DFT results

Ca5LaTl6 (Cmmm) | r²SCAN | Ca 3d partial density of states at the Fermi level per eV per Ca atom: 0.30 | La 5d partial density of states at the Fermi level per eV per La atom: 0.83 | La 4f partial density of states at the Fermi level per eV per La atom: 0.12 | Tl 6s partial density of states at the Fermi level per eV per Tl atom: 0.046 | Tl 6p partial density of states at the Fermi level per eV per Tl atom: 0.50
PdSe6I2 (P-1), 2D sheet, 4L | HSE06+D3 | cleavage energy Ecl: 0.2 J/m^2
Ni3Pt2O7 (P-1) | r²SCAN | elastic shear modulus: 62 GPa | elastic modulus (E): 162 GPa
2H-molybdenum diselenide | r2SCAN+rVV10 | vibrational free energy at 50 K: 38 meV/atom | vibrational free energy at 100 K: 35 meV/atom | vibrational free energy at 200 K: 20 meV/atom | vibrational free energy at 298 K: -5 meV/atom | vibrational free energy at 600 K: -125 meV/atom | vibrational free energy at 1000 K: -341 meV/atom
Rh6Zn5In (Immm) | r²SCAN | λ_dip (reflectance): 630 nm | reflectivity at the dip wavelength: 47 %
Pbcn CaNb2O6(100) on P63/mmc WSe2(0001) | r2SCAN+rVV10 | work of separation per unit area: 0.34 J/m^2 | shortest film–substrate distance: 3.06 Å | interface dipole barrier: -0.65 eV
Y3CoO6 (Cmc21) | r2SCAN+U | elastic shear modulus: 59.1 GPa | elastic modulus (E): 156 GPa | transverse contraction ratio: 0.32 | ρ_calc: 5.28 g cm⁻³ | K: 141 GPa | universal anisotropy: 0.77
Zn2Hg4Se5Te (P3m1) | r²SCAN | lowest q = 0 optical phonon frequency ν_opt (minus sign if imaginary): 16.21 cm⁻¹
RbO3 (P21/c) | r²SCAN | percent expansion of the a axis for 1% volume expansion: 0.40 | axial strain εb (%) at a volume strain of 1%: 0.46 | % change in c per 1% change in cell volume: 0.33
KPrSiS4 (P21) | r2SCAN+rVV10 (remark: 4f levels left out) | calculated smallest direct gap: 2.98 eV
BaAgZnIn2 (Imm2) | r²SCAN | real part of the dielectric constant at a wavelength of 633 nm: -2.8 | absorptive part ε2 of the complex permittivity for 633 nm light: 24
Hf3N (P6322), neutral Ne interstitial, 24-atom cell, Hf-rich | LDA+SOC (remark: doubtful: it includes the strain energy of another functional's geometry) | defect formation enthalpy ΔHf: 4.0 eV